Compound	Symmetry	Case	Functional	Remark	Result
CaBi2O4	C2/c	interstitial H	DD-RSH-CAM	-	transition level (+/−) above Ev 3.94 eV; transition level (+/−) below Ec 0.64 eV
Cu2HgIn2S5	Cm	substitutional neodymium impurity at the mercury site	HSE06 hybrid DFT	4f levels left out	donor level (+/0) above Ev 0.74 eV; donor level (+/0) below Ec 0.00 eV
chalcopyrite lithium aluminum telluride	-	substitutional fluorine impurity at the tellurium site	r2SCAN+rVV10 with HSE06 band edges	-	donor level (+/0) above Ev 1.63 eV; donor level (+/0) below Ec 1.46 eV; acceptor level (0/−) above Ev 1.74 eV; acceptor level (0/−) below Ec 1.34 eV
ordered CdTe0.25Se0.75	Pmm2	tellurium on the cadmium site, Wyckoff position 1a (0, 0, 0)	DD-RSH-CAM	-	double donor level (2+/+) above Ev 0.49 eV; double donor level (2+/+) below Ec 1.21 eV; donor level (+/0) above Ev 0.83 eV; donor level (+/0) below Ec 0.87 eV
Li2Pt(IO3)6	P3	Mg on Li's site, site 1a at 0 0 0	r2SCAN with HSE06 band edges	-	donor level (+/0) above Ev 2.31 eV; donor level (+/0) below Ec 1.23 eV
Be2CdSe3	Fdd2	missing selenium atom, 16b position, fractional coordinates 0.0, 0.26, 0.14	DD-RSH-CAM	further charges may be stable	transition level (2+/0) above Ev 1.78 eV; transition level (2+/0) below Ec 2.07 eV; acceptor level (0/−) above Ev 3.15 eV; acceptor level (0/−) below Ec 0.70 eV; double acceptor level (−/2−) above Ev 3.57 eV; double acceptor level (−/2−) below Ec 0.28 eV
HfSiO4	I41/amd	P on Si's site	HSE06 hybrid DFT	-	transition level (+/−) above Ev 5.72 eV; transition level (+/−) below Ec 1.52 eV
a-O-Ti (33.3 at.% Ti, balance O)	-	substitutional carbon impurity at the oxygen site, average over sites	r2SCAN meta-GGA	the same calculation in HSE06 failed its lab check; a learned potential made the glass	double donor level (2+/+) above Ev 2.53 eV; donor level (+/0) above Ev 2.39 eV; acceptor level (0/−) above Ev 3.05 eV; double acceptor level (−/2−) above Ev 2.33 eV; transition level (2+/0) above Ev 2.46 eV; transition level (0/2−) above Ev 2.69 eV
h-boron nitride	-	defect pair of a substitutional beryllium impurity at the boron site and a substitutional magnesium impurity at the boron site	r2SCAN meta-GGA	Be_B–Mg_B(-1) has rearranged away from the named sites; Be_B–Mg_B(-2) has rearranged away from the named sites	double acceptor level (−/2−) above Ev 2.23 eV
galena (PbS)	Fm-3m	interstitial Ru	r2SCAN+rVV10 with HSE06 band edges	further charges may be stable	triple donor level (3+/2+) above Ev 0.23 eV; triple donor level (3+/2+) below Ec 0.57 eV; double donor level (2+/+) above Ev 0.46 eV; double donor level (2+/+) below Ec 0.35 eV
BiO7Y3	P-1	yttrium on the bismuth site, 1b position, fractional coordinates 0, 0, 0.5	DD-RSH-CAM	further charges may be stable	double acceptor level (−/2−) above Ev 1.83 eV; double acceptor level (−/2−) below Ec 2.37 eV
magnesium orthogermanate (Mg2GeO4)	Pnma	substitutional nitrogen impurity at the oxygen site, 4c position, (x, y, z) = (0.41, 0.25, 0.29)	r2SCAN with HSE06 band edges	-	donor level (+/0) above Ev 1.10 eV; donor level (+/0) below Ec 4.37 eV; acceptor level (0/−) above Ev 2.77 eV; acceptor level (0/−) below Ec 2.70 eV
TbHo3S6	P21/m	N on S's site, site 2e at 0.4 0.25 0.56	HSE06 hybrid DFT	further charges may be stable; 4f levels left out	acceptor level (0/−) above Ev 0.14 eV; acceptor level (0/−) below Ec 1.75 eV
rutile hafnium oxide	P4_2/mnm	substitutional carbon impurity at the oxygen site	DD-RSH-CAM	further charges may be stable	transition level (4+/0) above Ev 3.54 eV; transition level (4+/0) below Ec 3.32 eV; acceptor level (0/−) above Ev 3.55 eV; acceptor level (0/−) below Ec 3.31 eV; double acceptor level (−/2−) above Ev 4.21 eV; double acceptor level (−/2−) below Ec 2.66 eV
CuScHfSe4	Imma	Sc on Hf's site	r2SCAN with HSE06 band edges	-	acceptor level (0/−) above Ev 0.01 eV; acceptor level (0/−) below Ec 0.58 eV
LiCl·H2O	Cmcm	Cl on O's site	HSE06 hybrid DFT	-	transition level (+/−) above Ev 3.39 eV; transition level (+/−) below Ec 3.56 eV